Simulation summary

Compound, Symmetry, Functional, Result
Co3 Sc2 Si1, No. 194, SOGGA, unit cell volume (Z = 2) 156.1 Å³; volume per atom 13.01 Å³
Al4 As1 S3, No. 139, optPBE-vdW, conventional cell volume 287.6 Å³; number of atoms in the cell 16; volume per atom 17.98 Å³
Mn1 O1 Sc2, No. 160, r²SCAN+rVV10, "unit cell volume (hexagonal axes, 12 atoms) 180.6 Å³"
Hf1 N2 Sc3 Sn2, No. 156, PBEsol, volume of the conventional unit cell 131.6 Å³; number of atoms in the cell 8; volume per atom 16.45 Å³
thortveitite-type cadmium pyrovanadate, -, PET-OMAD-S (machine-learned potential), cell volume V (Z = 2) 307.6 Å³
LaRhGe, Pnma, PBEsol, unit cell volume 239.9 Å³; number of atoms in the cell 12
C2 Hf1 Sc3 Sn2, No. 156, mBEEF, cell volume (Z = 1) 142.9 Å³; volume per atom 17.87 Å³
Al3 Mn2 Ni1, No. 123, MACE-MPA-0 (machine-learned potential), cell volume 77.57 Å³; number of atoms in the cell 6; volume per atom 12.93 Å³